Calculated properties

Task: estimate the r²SCAN result for tetragonal CoNi₅ (P4/mmm).
Answer: volume 11 Å³/atom

Q: What does r²SCAN give for tetragonal MoPt₉In₂ (P4/mmm)?
A: The sizes of spin moments (with spin-orbit coupling, Mo) is 0.67 μB.

Q: What does HSE give for monoclinic C₁₅H₁₆N₄O₂ (Cc)?
A: The theoretical band gap is 4.6 eV.

Q: What does TPSSh give for monoclinic ordered InBr₀.₅Cl₀.₅ (Pm)?
A: The energy of mixing from InCl and InBr in the Cmcm structure is 6.606 meV/atom.

Task: estimate the r²SCAN result for V6Mn5Co (Immm).
Answer: states at the Fermi level 0.51 per eV per atom

Q: What does r²SCAN give for monoclinic Ti₂Mo₄Sn₃C₃ (C2/c)?
A: The mean Bader basin volume (Ti) is 9.6 Å³, the mean Bader basin volume (Mo) is 14.3 Å³, the mean Bader basin volume (Sn) is 22.8 Å³ and the mean Bader basin volume (C) is 10.8 Å³.

Task: estimate the r2SCAN+U result for tapiolite iron(II) tantalate.
Answer: mean spins with what they induce (Fe) 4 μB

Task: estimate the r²SCAN result for monoclinic Ba₂MgSn₃ (Cm).
Answer: wavelength (dip in reflectance) 670 nm and reflectance (dip in reflectance) 43 %

Q: What does r²SCAN give for cubic Sc₂Ti₂O₇ (Fd-3m)?
A: The density is 4.20 g/cm³ and the cohesive energy is 6.88 eV/atom.

Task: estimate the r²SCAN result for tetragonal GdBi₂O₄I (P4/mmm) (T = 300 K).
Answer: lattice thermal conductivity (a) 8.1 W/(m K), lattice thermal conductivity (b) 8.1 W/(m K) and lattice thermal conductivity (c) 1.4 W/(m K)

Task: estimate the r2SCAN+rVV10 result for tetragonal Ca₄Sb₂N (I4/mmm).
Answer: interband ε2 (3 eV) 2.7 and interband ε2 (5 eV) 8.3

Task: estimate the r2SCAN+U+rVV10 result for trigonal Cr₃SeBr₇ (P3m1).
Answer: exfoliation energy 14.9 meV/Å², exfoliation energy 62 meV/atom, layer step in vacuum level 0.18 eV and layer net moment 9 μB per formula unit

Q: What does r²SCAN give for monoclinic PbSi₅ (C2/m) ((001) plane strained biaxially by +2.4%)?
A: The energy relative to the unstrained cell is 13.98 meV/atom and the mean in-plane stress, positive in tension is 3.942 GPa.

Q: What does r2SCAN+U give for cubic potassium hexafluoromolybdate(III) (Fm-3m)?
A: The electrons per atom (filled shells, K 3p) is 6.0, the band centre from the valence band top (filled shells, K 3p) is -13.10 eV, the electrons per atom (filled shells, Mo 4d) is 3.9, the band centre from the valence band top (filled shells, Mo 4d) is -2.49 eV, the electrons per atom (filled shells, F 2p) is 5.7 and the band centre from the valence band top (filled shells, F 2p) is -4.24 eV.

Q: What does r²SCAN give for Sr2PdCu4Sb3 (P-4m2)?
A: The mean interband ε2 from 800 to 2500 nm is 16.

Task: estimate the r²SCAN result for Pt2ZrGe (Cmcm).
Answer: interband ε2 (0.5 eV) 17, interband ε2 (0.75 eV) 17, interband ε2 (1 eV) 15, interband ε2 (1.25 eV) 16, interband ε2 (1.5 eV) 20 and interband ε2 (2 eV) 25

Task: estimate the r2SCAN+U result for monoclinic Yb₂CoRhO₆ (C2/m).
Answer: electron density of states mass 35 m_e, effective density of conduction states at 300 K 5.2e+21 per cm³, distance to the next conduction band of its spin 0.00 eV, hole mass 5.0 m_e, hole density of states mass 8.0 m_e and effective density of valence states at 300 K 5.7e+20 per cm³

Task: estimate the r2SCAN+U result for triclinic potassium manganese phosphate (P-1).
Answer: hole mass (at 2° from the normal to the bc plane) 7.6 m_e

Task: estimate the GGA-PBEsol result for monoclinic La₃LuO₆ (Cm).
Answer: static dielectric constant 25

Q: What does r2SCAN+U shifted to the HSE06 gap give for perovskite thulium orthochromite?
A: The refractive index at 589 nm (along a) is 2.15, the refractive index at 589 nm (along b) is 2.10 and the refractive index at 589 nm (along c) is 2.13.

Q: What does r²SCAN give for tetragonal Co₂Ni₉Zn (P4/mmm)?
A: The mean Bader basin volume (Co) is 10.3 Å³, the mean Bader basin volume (Ni) is 10.9 Å³ and the mean Bader basin volume (Zn) is 10.4 Å³.

Task: estimate the r²SCAN result for xenotime ytterbium phosphate (T = 600 K).
Answer: lattice thermal conductivity within one 100 nm grain (a) 4.0 W/(m K), lattice thermal conductivity within one 100 nm grain (b) 4.0 W/(m K) and lattice thermal conductivity within one 100 nm grain (c) 5.3 W/(m K)

Task: estimate the r²SCAN result for hexagonal In₁₅Bi (P-6m2).
Answer: resistivity times mean free path along worst axis 11.8 ×10⁻¹⁶ Ω m²

Q: What does HSE give for rhombohedral CoZrO₃ (R-3)?
A: The volume is 12 Å³/atom.